Simulation summary

| Formula | Space group | Functional | Phonon entropy Sph(50 K) [J/(mol K)] | Phonon entropy Sph(100 K) [J/(mol K)] | Phonon entropy Sph(200 K) [J/(mol K)] | Phonon entropy Sph(298 K) [J/(mol K)] | Phonon entropy Sph(600 K) [J/(mol K)] | Phonon entropy Sph(1000 K) [J/(mol K)] |
|---|---|---|---|---|---|---|---|---|
| Sr5SnSe6 | C2/m | r²SCAN+rVV10 | 71 | 204 | 386 | 502 | 708 | 859 |